DFT results

compound & space group & case & theory & result \\
\hline
InSbTe₃ & P2₁/m & temperature: 300 & r2SCAN+rVV10 & four-phonon scattering fraction for heat-carrying modes at 300 K from the Boltzmann transport equation with r2SCAN 6.6 %; MFP below which phonons contribute 50% of κ_lat at 300 K (r²SCAN, BTE) 30.8 nm; κ_L enhancement of the isotopically pure crystal over natural abundance at 300 K in r2SCAN with van der Waals interactions 0.2 % \\
CoAgF₆ & P-1 & temperature: 300 & r2SCAN & four-phonon scattering fraction for heat-carrying modes at 300 K from the Boltzmann transport equation with r2SCAN 15.1 %; MFP below which phonons contribute 50% of κ_lat at 300 K (r²SCAN, BTE) 14.6 nm \\